Computed values

* ScI3 in R-3, Zn on Sc's site, in the growth that favours it most: r2SCAN+rVV10 with HSE06 band edges (remark: further charges may be stable) formation energy (charge 0, Fermi level at VBM) 2.12 eV, formation energy (charge -1, Fermi level at VBM) 2.90 eV
* Mg6SnO8 in Fm-3m, interstitial O, in the growth that favours it most: r2SCAN with HSE06 band edges (remark: further charges may be stable; The perfect crystal gains by a distortion that a defect or a carrier set off in another calculation, so it is probably unstable at 0 K, and these numbers are for the undistorted form) formation energy (charge 0, Fermi level at VBM) 3.05 eV, formation energy (charge -1, Fermi level at VBM) 7.13 eV, formation energy (charge -2, Fermi level at VBM) 11.96 eV
* ferroelectric lithium niobate in R3c, interstitial oxygen, in the growth that favours it most: r2SCAN with HSE06 band edges (remark: further charges may be stable) formation energy (charge +2, Fermi level at VBM) -0.42 eV, formation energy (charge +1, Fermi level at VBM) 1.10 eV, formation energy (charge 0, Fermi level at VBM) 2.85 eV, formation energy (charge -1, Fermi level at VBM) 5.97 eV, formation energy (charge -2, Fermi level at VBM) 8.41 eV
* rhombohedral K3(CO3)F in R-3c, antisite fluorine on the oxygen sublattice, in the growth that favours it most: r2SCAN with HSE06 band edges formation energy (charge +1, Fermi level at VBM) -0.80 eV, formation energy (charge 0, Fermi level at VBM) 2.02 eV, formation energy (charge -1, Fermi level at VBM) 5.63 eV
* spinel magnesium indium sulfide, interstitial sulfur, in the growth that favours it most: r2SCAN with HSE06 band edges (remark: further charges may be stable) formation energy (charge -2, Fermi level at VBM) 7.36 eV
* orthorhombic strontium thorium bromide (SrThBr6) in Pmma, lithium at the strontium position, in the growth that favours it most: r2SCAN+rVV10 with HSE06 band edges (remark: further charges may be stable) formation energy (charge +1, Fermi level at VBM) 1.45 eV, formation energy (charge 0, Fermi level at VBM) 1.61 eV, formation energy (charge -1, Fermi level at VBM) 2.80 eV
* orthorhombic CaYCuTeSe2 in Cmcm, lanthanum at the calcium position, in the growth that favours it most: r2SCAN+rVV10 with HSE06 band edges formation energy (charge +1, Fermi level at VBM) -0.35 eV, formation energy (charge 0, Fermi level at VBM) 1.08 eV
* titanium dioxide-II in Pbcn, gallium at the titanium position, in the growth that favours it most: r2SCAN with HSE06 band edges formation energy (charge +1, Fermi level at VBM) 1.76 eV, formation energy (charge 0, Fermi level at VBM) 1.94 eV, formation energy (charge -1, Fermi level at VBM) 2.54 eV
* Sr2ZnP2 in Ibam, O on P's site, in the growth that favours it most: r2SCAN+rVV10 with HSE06 band edges formation energy (charge +1, Fermi level at VBM) 1.16 eV
* kieserite (MgSO4·H2O), copper at the magnesium position, in the growth that favours it most: r2SCAN with HSE06 band edges formation energy (charge -1, Fermi level at VBM) 4.54 eV
* trigonal ScAlTeO6 in P-31c, missing aluminum atom, in the growth that favours it most: r2SCAN with HSE06 band edges (remark: further charges may be stable) formation energy (charge +2, Fermi level at VBM) 3.67 eV, formation energy (charge +1, Fermi level at VBM) 4.80 eV, formation energy (charge 0, Fermi level at VBM) 6.49 eV, formation energy (charge -1, Fermi level at VBM) 7.67 eV, formation energy (charge -2, Fermi level at VBM) 9.38 eV, formation energy (charge -3, Fermi level at VBM) 11.41 eV
* Bi2AsS2 in C2/m, Br on S's site, site 4i at 0.47 0 0.76, in the growth that favours it most: r2SCAN+rVV10 with HSE06 band edges formation energy (charge +1, Fermi level at VBM) -0.07 eV, formation energy (charge 0, Fermi level at VBM) 0.60 eV
* orthorhombic strontium magnesium germanide (SrMgGe) in Pnma, nitrogen at the germanium position, in the growth that favours it most: r2SCAN with HSE06 band edges formation energy (charge +1, Fermi level at VBM) 1.63 eV, formation energy (charge 0, Fermi level at VBM) 1.79 eV, formation energy (charge -1, Fermi level at VBM) 2.39 eV
* tetragonal LaBiCu2O2S2 in P4mm, missing oxygen atom, in the growth that favours it most: r2SCAN with HSE06 band edges (remark: further charges may be stable) formation energy (charge +2, Fermi level at VBM) 0.24 eV, formation energy (charge 0, Fermi level at VBM) 1.94 eV
* orthorhombic scandium(III) telluride in Fddd, hydrogen interstitial, in the growth that favours it most: r2SCAN+rVV10 with HSE06 band edges formation energy (charge +1, Fermi level at VBM) 1.47 eV, formation energy (charge -1, Fermi level at VBM) 2.09 eV
* calcio-olivine (dicalcium silicate), phosphorus at the silicon position, in the growth that favours it most: r2SCAN with HSE06 band edges formation energy (charge +1, Fermi level at VBM) -3.68 eV, formation energy (charge -1, Fermi level at VBM) 6.37 eV
* triclinic strontium bismuth vanadium oxide (Sr2BiV3O11) in P-1, missing strontium atom, site 2i at 0.16 0.61 0.86, in the growth that favours it most: r2SCAN with HSE06 band edges formation energy (charge +4, Fermi level at VBM) 0.23 eV, formation energy (charge +1, Fermi level at VBM) 2.32 eV, formation energy (charge -2, Fermi level at VBM) 5.58 eV
* tetragonal silver zinc gallium oxide (AgZn2GaO4) in I-42m, aluminum at the zinc position, in equilibrium with the phases into which the crystal would decompose: r2SCAN with HSE06 band edges (remark: further charges may be stable) formation energy (charge 0, Fermi level at VBM) 1.24 eV
* monoclinic CaMg3GeN4 in Cm, lithium at the magnesium position, site 2a at 0.79 0 0.15, in equilibrium with the phases into which the crystal would decompose: r2SCAN with HSE06 band edges (remark: further charges may be stable) formation energy (charge 0, Fermi level at VBM) 1.71 eV, formation energy (charge -1, Fermi level at VBM) 2.44 eV
* monoclinic Ag2B2SeS3 in C2, fluorine at the selenium position, in the growth that favours it most: r2SCAN with HSE06 band edges formation energy (charge +1, Fermi level at VBM) -0.32 eV, formation energy (charge 0, Fermi level at VBM) 1.14 eV, formation energy (charge -1, Fermi level at VBM) 2.80 eV
* monoclinic rubidium yttrium scandium telluride (Rb2YScTe4) in P2/m, missing tellurium atom, site 2n at 0.28 0.5 0.31, in the growth that favours it most: r2SCAN+rVV10 with HSE06 band edges (remark: further charges may be stable) formation energy (charge +2, Fermi level at VBM) -1.07 eV, formation energy (charge +1, Fermi level at VBM) -0.08 eV
* hexagonal calcium germanide (Ca3Ge4) in P63/m, missing germanium atom, site 12i at 0.09 0.35 0.1, in the growth that favours it most: r2SCAN with HSE06 band edges (remark: further charges may be stable) formation energy (charge 0, Fermi level at VBM) 1.17 eV
* orthorhombic ScAsS3 in Pnma, missing sulfur atom, site 4c at 0.3 0.25 0.21, in the growth that favours it most: r2SCAN+rVV10 with HSE06 band edges formation energy (charge +2, Fermi level at VBM) -0.40 eV
* RbDyO2 in R-3m, F on O's site, in the growth that favours it most: r2SCAN with HSE06 band edges formation energy (charge +1, Fermi level at VBM) -2.52 eV, formation energy (charge 0, Fermi level at VBM) 2.51 eV
* Mg3TeO6 in R3, Ho on Mg's site, site 3a at 0 0 0.49, in the growth that favours it most: r2SCAN with HSE06 band edges (remark: further charges may be stable) formation energy (charge +1, Fermi level at VBM) -2.11 eV, formation energy (charge -1, Fermi level at VBM) 7.07 eV
* monoclinic Cu2CdGeSe3S in Cm, missing copper atom, in the growth that favours it most: r2SCAN with HSE06 band edges formation energy (charge 0, Fermi level at VBM) 0.78 eV, formation energy (charge -1, Fermi level at VBM) 0.82 eV
* orthorhombic ZnSnAsP in I212121, oxygen at the arsenic position, in the growth that favours it most: r2SCAN with HSE06 band edges formation energy (charge +1, Fermi level at VBM) 1.37 eV, formation energy (charge 0, Fermi level at VBM) 2.14 eV, formation energy (charge -1, Fermi level at VBM) 2.66 eV, formation energy (charge -2, Fermi level at VBM) 4.26 eV
* CaGa2Se4 in Fddd, Ga on Se's site, site 32h at 0.0 0.09 0.25, in the growth that favours it most: r2SCAN with HSE06 band edges (remark: further charges may be stable) formation energy (charge +3, Fermi level at VBM) 0.48 eV, formation energy (charge +2, Fermi level at VBM) 0.83 eV, formation energy (charge +1, Fermi level at VBM) 2.00 eV, formation energy (charge 0, Fermi level at VBM) 3.75 eV, formation energy (charge -1, Fermi level at VBM) 5.33 eV, formation energy (charge -2, Fermi level at VBM) 7.50 eV
* orthorhombic Ba2AsSe3Br in Pnma, antisite selenium on the arsenic sublattice, in the growth that favours it most: r2SCAN+rVV10 with HSE06 band edges (remark: further charges may be stable) formation energy (charge +1, Fermi level at VBM) -0.18 eV, formation energy (charge 0, Fermi level at VBM) 1.00 eV, formation energy (charge -1, Fermi level at VBM) 2.33 eV, formation energy (charge -2, Fermi level at VBM) 4.41 eV, formation energy (charge -3, Fermi level at VBM) 6.35 eV
* monoclinic Cu2In2Te3S in C2, tin at the indium position, in the growth that favours it most: r2SCAN+rVV10 with HSE06 band edges formation energy (charge +1, Fermi level at VBM) 0.03 eV, formation energy (charge 0, Fermi level at VBM) 0.72 eV, formation energy (charge -1, Fermi level at VBM) 1.56 eV
* CdGaAsS in R3m, V on Ga's site, in the growth that favours it most: r2SCAN with HSE06 band edges (remark: further charges may be stable) formation energy (charge +2, Fermi level at VBM) 1.23 eV, formation energy (charge +1, Fermi level at VBM) 1.04 eV, formation energy (charge 0, Fermi level at VBM) 1.13 eV, formation energy (charge -1, Fermi level at VBM) 2.78 eV
* α-zinc metaphosphate in C2/c, missing zinc atom, in the growth that favours it most: r2SCAN with HSE06 band edges formation energy (charge +2, Fermi level at VBM) 2.01 eV, formation energy (charge -1, Fermi level at VBM) 5.16 eV, formation energy (charge -2, Fermi level at VBM) 7.73 eV